Calculations on triclinic TcHBrCl6 [P1] with r²SCAN+rVV10 shifted to the HSE06 gap yield a refractive index n (λ → ∞) of 2.05, an ε_∞ of 4.19, a refractive index at a wavelength of 589 nm of 2.18, a birefringence in the long-wavelength limit of 0.452, a refractive-index anisotropy at 589 nm of 0.566 and a direct absorption edge (α = 1 μm⁻¹) of 2.74 eV.
With r²SCAN shifted to the HSE06 gap, we obtain for monoclinic Cs4UO11C3 [C2/c] a refractive index n (λ → ∞) of 1.64, an ε_∞ of 2.70, a refractive index at a wavelength of 589 nm of 1.67, a birefringence in the long-wavelength limit of 0.072, a refractive-index anisotropy at 589 nm of 0.084 and a reciprocal dispersive power of 40.
Calculations on rhombohedral Ag3Cs3As2 [R-3m] with r²SCAN+rVV10 shifted to the HSE06 gap yield a refractive index n (λ → ∞) of 2.65, an ε_∞ of 7.01, a refractive index at a wavelength of 589 nm of 3.26, a birefringence in the long-wavelength limit of 0.008, a refractive-index anisotropy at 589 nm of 0.078 and a direct absorption edge (α = 1 μm⁻¹) of 2.14 eV.
Calculations on Cs2RbBAs2 [C2/c] with r²SCAN+rVV10 shifted to the HSE06 gap yield a refractive index n (λ → ∞) of 2.23, an ε_∞ of 4.98, a refractive index at a wavelength of 589 nm of 2.58, a birefringence in the long-wavelength limit of 0.585, a refractive-index anisotropy at 589 nm of 1.095 and a direct absorption edge (α = 1 μm⁻¹) of 2.30 eV.
Calculations on triclinic CuC2O2N2H10Cl2 [P-1] with r²SCAN+rVV10 shifted to the HSE06 gap yield a refractive index n (λ → ∞) of 1.70, an ε_∞ of 2.89, a refractive index at a wavelength of 589 nm of 1.73, a birefringence in the long-wavelength limit of 0.148, a refractive-index anisotropy at 589 nm of 0.176 and a reciprocal dispersive power of 29.
With r²SCAN+rVV10 shifted to the HSE06 gap, we obtain for trigonal PuScNaCl6 [P-31c] a refractive index n (λ → ∞) of 2.23, an ε_∞ of 4.96, a refractive index at a wavelength of 589 nm of 1.74, a birefringence in the long-wavelength limit of 0.933, a refractive-index anisotropy at 589 nm of 0.829 and a direct absorption edge (α = 1 μm⁻¹) of 1.07 eV.
Calculations on monoclinic PaSr2Cs3O6 [C2/m] with r²SCAN shifted to the HSE06 gap yield a refractive index n (λ → ∞) of 1.86, an ε_∞ of 3.47, a refractive index at a wavelength of 589 nm of 1.90, a birefringence in the long-wavelength limit of 0.022, a refractive-index anisotropy at 589 nm of 0.022 and a reciprocal dispersive power of 37.
With r²SCAN+U shifted to the HSE06 gap, we obtain for tetragonal FeKRb2OF5 [I4mm] a refractive index n (λ → ∞) of 1.56, an ε_∞ of 2.44, a refractive index at a wavelength of 589 nm of 1.58, a birefringence in the long-wavelength limit of 0.189, a refractive-index anisotropy at 589 nm of 0.217 and a reciprocal dispersive power of 31.
Calculations on orthorhombic PaCr2ZnO8 [F222] with r²SCAN+U shifted to the HSE06 gap yield a refractive index n (λ → ∞) of 2.32, an ε_∞ of 5.40, a refractive index at a wavelength of 589 nm of 2.83, a birefringence in the long-wavelength limit of 0.300, a refractive-index anisotropy at 589 nm of 1.057 and a direct absorption edge (α = 1 μm⁻¹) of 2.20 eV.
With r²SCAN+U+rVV10 shifted to the HSE06 gap, we obtain for trigonal Mn2CuCsCl8 [P-3] a refractive index n (λ → ∞) of 2.68, an ε_∞ of 7.19, a refractive index at a wavelength of 589 nm of 1.58, a birefringence in the long-wavelength limit of 0.115, a refractive-index anisotropy at 589 nm of 0.053 and a direct absorption edge (α = 1 μm⁻¹) of 0.94 eV.
With r²SCAN+rVV10 shifted to the HSE06 gap, we obtain for allochalcoselite (PbCu6O8Se2Cl5) a refractive index n (λ → ∞) of 2.02, an ε_∞ of 4.08, a refractive index at a wavelength of 589 nm of 2.14, a birefringence in the long-wavelength limit of 0.154, a refractive-index anisotropy at 589 nm of 0.228 and a direct absorption edge (α = 1 μm⁻¹) of 2.44 eV.
With r²SCAN shifted to the HSE06 gap, we obtain for orthorhombic IrPtNaO4 [Imma] a refractive index n (λ → ∞) of 2.47, an ε_∞ of 6.09, a refractive index at a wavelength of 589 nm of 2.84, a birefringence in the long-wavelength limit of 0.106, a refractive-index anisotropy at 589 nm of 0.216 and a direct absorption edge (α = 1 μm⁻¹) of 2.05 eV.
With r²SCAN+U shifted to the HSE06 gap, we obtain for monoclinic MnAg3F7 [Cm] a refractive index n (λ → ∞) of 2.45, an ε_∞ of 6.01, a birefringence in the long-wavelength limit of 1.329, a refractive-index anisotropy at 589 nm of 1.595, a direct absorption edge (α = 1 μm⁻¹) of 1.05 eV and a theoretical optical absorption onset relative to E_g of 0.04 eV.
Calculations on monoclinic IrHg2Na2O6 [C2/m] with r²SCAN shifted to the HSE06 gap yield a refractive index n (λ → ∞) of 2.33, an ε_∞ of 5.44, a refractive index at a wavelength of 589 nm of 3.25, a birefringence in the long-wavelength limit of 0.657, a refractive-index anisotropy at 589 nm of 2.093 and a direct absorption edge (α = 1 μm⁻¹) of 2.08 eV.
Calculations on trigonal V2BaO6 [P-31m] with r²SCAN shifted to the HSE06 gap yield a refractive index n (λ → ∞) of 2.31, an ε_∞ of 5.33, a refractive index at a wavelength of 589 nm of 2.45, a birefringence in the long-wavelength limit of 0.135, a refractive-index anisotropy at 589 nm of 0.184 and a reciprocal dispersive power of 12.
With r²SCAN+rVV10 shifted to the HSE06 gap, we obtain for monoclinic Ag3CeCl7 [Cm] a refractive index n (λ → ∞) of 2.21, an ε_∞ of 4.89, a refractive index at a wavelength of 589 nm of 2.32, a birefringence in the long-wavelength limit of 0.073, a refractive-index anisotropy at 589 nm of 0.791 and a direct absorption edge (α = 1 μm⁻¹) of 1.47 eV.
Calculations on Tl2CaMnCl6 [R-3] with r²SCAN+U+rVV10 shifted to the HSE06 gap yield a refractive index n (λ → ∞) of 1.89, an ε_∞ of 3.57, a refractive index at a wavelength of 589 nm of 1.93, a birefringence in the long-wavelength limit of 0.024, a refractive-index anisotropy at 589 nm of 0.025 and a reciprocal dispersive power of 30.
Calculations on trigonal V2PdBaO8 [P-3] with r²SCAN shifted to the HSE06 gap yield a refractive index n (λ → ∞) of 2.22, an ε_∞ of 4.95, a refractive index at a wavelength of 589 nm of 2.34, a birefringence in the long-wavelength limit of 0.022, a refractive-index anisotropy at 589 nm of 0.056 and a reciprocal dispersive power of 13.
Calculations on Ca5Mn8O13 [R3m] with r²SCAN+U shifted to the HSE06 gap yield a refractive index n (λ → ∞) of 1.98, an ε_∞ of 3.92, a refractive index at a wavelength of 589 nm of 2.03, a birefringence in the long-wavelength limit of 0.015, a refractive-index anisotropy at 589 nm of 0.019 and a reciprocal dispersive power of 29.
Calculations on monoclinic C18H14O4S3 [P21] with r²SCAN+rVV10 shifted to the HSE06 gap yield a refractive index n (λ → ∞) of 1.84, an ε_∞ of 3.40, a refractive index at a wavelength of 589 nm of 1.91, a birefringence in the long-wavelength limit of 0.087, a refractive-index anisotropy at 589 nm of 0.104 and a reciprocal dispersive power of 18.
With r²SCAN shifted to the HSE06 gap, we obtain for rhombohedral CrAlSc2S6 [R3] a refractive index n (λ → ∞) of 2.72, an ε_∞ of 7.41, a refractive index at a wavelength of 589 nm of 3.00, a birefringence in the long-wavelength limit of 0.029, a refractive-index anisotropy at 589 nm of 0.054 and a direct absorption edge (α = 1 μm⁻¹) of 2.52 eV.
With r²SCAN+rVV10 shifted to the HSE06 gap, we obtain for monoclinic ZrMgNa2Te4 [P2/m] a refractive index n (λ → ∞) of 3.14, an ε_∞ of 9.89, a refractive index at a wavelength of 589 nm of 3.90, a birefringence in the long-wavelength limit of 0.722, a refractive-index anisotropy at 589 nm of 1.303 and a direct absorption edge (α = 1 μm⁻¹) of 0.70 eV.
With r²SCAN+U shifted to the HSE06 gap, we obtain for triclinic Mn8O21 [P-1] a refractive index n (λ → ∞) of 2.62, an ε_∞ of 6.86, a refractive index at a wavelength of 589 nm of 2.54, a birefringence in the long-wavelength limit of 0.337, a refractive-index anisotropy at 589 nm of 1.221 and a direct absorption edge (α = 1 μm⁻¹) of 1.55 eV.
Calculations on KGdSe2 [R-3m] with r²SCAN+rVV10 shifted to the HSE06 gap yield a refractive index n (λ → ∞) of 2.30, an ε_∞ of 5.29, a refractive index at a wavelength of 589 nm of 2.46, a birefringence in the long-wavelength limit of 0.134, a refractive-index anisotropy at 589 nm of 0.189 and a reciprocal dispersive power of 10.
Calculations on orthorhombic Mg2ScO5B [Pbam] with r²SCAN shifted to the HSE06 gap yield a refractive index n (λ → ∞) of 1.75, an ε_∞ of 3.06, a refractive index at a wavelength of 589 nm of 1.77, a birefringence in the long-wavelength limit of 0.041, a refractive-index anisotropy at 589 nm of 0.044 and a reciprocal dispersive power of 57.
With r²SCAN shifted to the HSE06 gap, we obtain for monoclinic SrN3Cl [P21/m] a refractive index n (λ → ∞) of 1.86, an ε_∞ of 3.45, a refractive index at a wavelength of 589 nm of 1.90, a birefringence in the long-wavelength limit of 0.577, a refractive-index anisotropy at 589 nm of 0.633 and a reciprocal dispersive power of 31.
With r²SCAN+rVV10 shifted to the HSE06 gap, we obtain for KSn2I5 [I4/mcm] a refractive index n (λ → ∞) of 2.52, an ε_∞ of 6.35, a refractive index at a wavelength of 589 nm of 2.80, a birefringence in the long-wavelength limit of 0.112, a refractive-index anisotropy at 589 nm of 0.216 and a direct absorption edge (α = 1 μm⁻¹) of 2.42 eV.
With r²SCAN shifted to the HSE06 gap+SOC, we obtain for orthorhombic Ra2PoF8 [Imm2] a refractive index n (λ → ∞) of 1.71, an ε_∞ of 2.92, a refractive index at a wavelength of 589 nm of 1.73, a birefringence in the long-wavelength limit of 0.061, a refractive-index anisotropy at 589 nm of 0.066 and a reciprocal dispersive power of 41.
With r²SCAN+U shifted to the HSE06 gap, we obtain for triclinic MnLi3F5 [P-1] a refractive index n (λ → ∞) of 1.42, an ε_∞ of 2.03, a refractive index at a wavelength of 589 nm of 1.43, a birefringence in the long-wavelength limit of 0.007, a refractive-index anisotropy at 589 nm of 0.007 and a reciprocal dispersive power of 90.
Calculations on trigonal NpRb2F6 [P-31m] with r²SCAN shifted to the HSE06 gap yield a refractive index n (λ → ∞) of 1.42, an ε_∞ of 2.02, a refractive index at a wavelength of 589 nm of 1.43, a birefringence in the long-wavelength limit of 0.012, a refractive-index anisotropy at 589 nm of 0.013 and a reciprocal dispersive power of 83.
Calculations on Ba6TeSe2S3 [C2/m] with r²SCAN+rVV10 shifted to the HSE06 gap yield a refractive index n (λ → ∞) of 2.19, an ε_∞ of 4.79, a refractive index at a wavelength of 589 nm of 2.33, a birefringence in the long-wavelength limit of 0.004, a refractive-index anisotropy at 589 nm of 0.007 and a direct absorption edge (α = 1 μm⁻¹) of 2.88 eV.
Calculations on monoclinic Ga2Ba3N4 [C2/c] with r²SCAN shifted to the HSE06 gap yield a refractive index n (λ → ∞) of 2.50, an ε_∞ of 6.26, a refractive index at a wavelength of 589 nm of 2.71, a birefringence in the long-wavelength limit of 0.087, a refractive-index anisotropy at 589 nm of 0.133 and a direct absorption edge (α = 1 μm⁻¹) of 2.71 eV.